DFT results

[r2SCAN and r2SCAN+rVV10] tetragonal AgCd2GaSe4 (I-42m): highest polar longitudinal frequency = 258 cm-1
[r²SCAN] tetragonal Sr4CaAu2O8 (I4/mmm): highest polar longitudinal frequency = 610 cm-1
[r2SCAN and r2SCAN+rVV10] orthorhombic BaYAgTe3 (Cmcm): highest polar longitudinal frequency = 180 cm-1
[r²SCAN] orthorhombic strontium orthosilicate (Fddd): highest polar longitudinal frequency = 969 cm-1
[r2SCAN and r2SCAN+rVV10] Ba5Se4S (Immm): highest polar longitudinal frequency = 218 cm-1
[r²SCAN] orthorhombic K2CdAu4S4 (Ibam): highest polar longitudinal frequency = 359 cm-1
[r2SCAN and r2SCAN+rVV10] monoclinic SrCa2SnTe4 (P2/m): highest polar longitudinal frequency = 217 cm-1
[r2SCAN+U and HSE06] triclinic Zn2V3O8 (P1): highest polar longitudinal frequency = 831 cm-1
[r2SCAN and r2SCAN+rVV10] orthorhombic lead cyanamide (Pnma): highest polar longitudinal frequency = 2164 cm-1
[r2SCAN and r2SCAN+rVV10] orthorhombic ZrSnSe4 (Imm2): highest polar longitudinal frequency = 298 cm-1
[r²SCAN] apatite-type Sr5(PO4)3Br: highest polar longitudinal frequency = 1095 cm-1
[r²SCAN] monoclinic AgSnO(AsO4) (C2/c): highest polar longitudinal frequency = 878 cm-1
[r²SCAN] Cu3SbS3 (P212121): highest polar longitudinal frequency = 349 cm-1
[r²SCAN] tetragonal Hf3Pd4Bi2Sb2 (I-42m): highest polar longitudinal frequency = 197 cm-1
[r2SCAN+U and HSE06] monoclinic PbCo3(P2O7)2 (P21/c): highest polar longitudinal frequency = 1218 cm-1
[r2SCAN and r2SCAN+rVV10] triclinic C10H26O6P2Sn (P-1): highest polar longitudinal frequency = 3129 cm-1
[r2SCAN+U and HSE06] monoclinic BiCoO(PO4) (P21/c): highest polar longitudinal frequency = 1117 cm-1
[r2SCAN and r2SCAN+rVV10] KAs (P212121): highest polar longitudinal frequency = 217 cm-1
[r2SCAN+U and HSE06] tetragonal MgMn5O8 (I-4m2): highest polar longitudinal frequency = 728 cm-1
[r²SCAN] trigonal Sr2(CN2)F2 (P-3m1): highest polar longitudinal frequency = 2184 cm-1
[r2SCAN+U and HSE06] brannerite-type MnV2O6 (C2/m): highest polar longitudinal frequency = 962 cm-1
[r²SCAN] orthorhombic aluminum titanate (Cmc21): highest polar longitudinal frequency = 943 cm-1
[r2SCAN and r2SCAN+rVV10] CuAu-ordered copper indium telluride (P-4m2): highest polar longitudinal frequency = 192 cm-1
[r2SCAN+U and HSE06] LiNbO3-type nickel(II) titanate: highest polar longitudinal frequency = 802 cm-1